DFT results

* Ba₂PbB₂S₆ (C2/m, no. 12): r²SCAN+rVV10 formation energy -1.3 eV/atom
* Ag₂PO₄ (P2₁/m, no. 11): r2SCAN formation energy -1.2 eV/atom
* Y2Pt3Zn (R-3m): HSE06 formation energy -1.2 eV/atom
* Ta₇Pt (I4/mmm, no. 139): r2SCAN formation energy -0.2 eV/atom
* Os₄ZnAl₆Si (P2, no. 3): r2SCAN formation energy -0.5 eV/atom
* TiMoGe (Pmmn, no. 59): r2SCAN formation energy -0.5 eV/atom
* CdGa₆GeAs₈ (F4̄3m, no. 216): LDA formation energy -0.2 eV/atom
* ScWB4 (Pbam): r2SCAN formation energy -0.6 eV/atom